Calculated properties

When Cs3RbAu2Sb2 (Pm) is calculated with PBEsol, the volume of the unit cell is 315.1 Å³, the number of formula units Z is 1 and the volume per atom is 39.39 Å³.
We ran r²SCAN on Sr2P2S6 (P21/c, no. 14) and found that its volume of the unit cell (Z = 2) is 484.4 Å³.
We ran r²SCAN+rVV10 on MgCd2Pb3O6 (Imm2) and found that its volume of the unit cell is 843.4 Å³ and its number of formula units Z is 4.
When h-BN (P63/mmc) is calculated with optB88-vdW, the volume of the unit cell (Z = 2) is 35.98 Å³.
When TaXe8I7F56 (I4, no. 79) is calculated with r²SCAN+rVV10, the volume of the unit cell is 2400 Å³ and the number of formula units Z is 2.
When C4H10AuO2PSe2 (Iba2, no. 45) is calculated with r²SCAN+rVV10, the volume of the unit cell is 1874 Å³, the number of formula units Z is 8 and the volume per atom is 11.71 Å³.
When 1T-TaS2 (P-3m1) is calculated with LDA, the volume of the unit cell is 53.94 Å³, the number of formula units Z is 1 and the volume per atom is 17.98 Å³.
When Zn6Te3S2Se (P-4m2, no. 115) is calculated with LDA, the volume of the unit cell (Z = 1) is 280.2 Å³.